Simulation summary

We ran r2SCAN+rVV10 on RbRu2O5Cl in Cm and found that its unit cell volume is 306.0 Å³ and its number of atoms in the cell is 18. When CrPt6Cu in I4/mmm is calculated with DFT-PBEsol, the unit cell volume (16 atoms) is 227.7 Å³.